{"formula": "monoclinic La2HfZrN2O4", "sg": "C2, No. 5", "xc": "PBEsol", "cell volume V [Å³]": 275.7, "number of formula units Z": 2}
{"formula": "tetragonal AgZn2InS4", "sg": "I-4, No. 82", "xc": "r2SCAN+rVV10", "cell volume V (Z = 2) [Å³]": 345.3}
{"formula": "NaCl-type neptunium mononitride", "xc": "HSE06", "remark": "doubtful", "cell volume V [Å³]": 120.1, "number of atoms in the cell": 8}
{"formula": "cubic TaRu3", "sg": "Pm-3m, No. 221", "xc": "LDA", "cell volume V [Å³]": 55.99, "number of formula units Z": 1}
{"formula": "cubic LiAl3P2S2", "sg": "F-43m, No. 216", "xc": "r2SCAN", "cell volume V (64 atoms) [Å³]": 1274}
{"formula": "MnCuGe", "sg": "P4/nmm", "xc": "r2SCAN", "cell volume V (Z = 2) [Å³]": 86.52, "volume per atom [Å³]": 14.42}
{"formula": "rhombohedral ScZnPO", "sg": "R-3m, No. 166", "xc": "r2SCAN", "cell volume V (hexagonal axes) [Å³]": 351.7, "number of atoms in the cell": 24, "volume per atom [Å³]": 14.66}
{"formula": "TiFe", "sg": "Pm-3m", "xc": "r2SCAN+rVV10", "cell volume V [Å³]": 25.16, "number of formula units Z": 1}